With r2SCAN, we obtain for ilmenite-type ZnSnO3 (#148) (at 300 K) a frequency at 50% cumulative lattice thermal conductivity of 59 cm^-1 and a frequency at 90% cumulative lattice thermal conductivity of 163 cm^-1.
With r2SCAN+U, we obtain for Li2Cr2PaO7 (#8) a net spin moment of 0.42 μB/atom.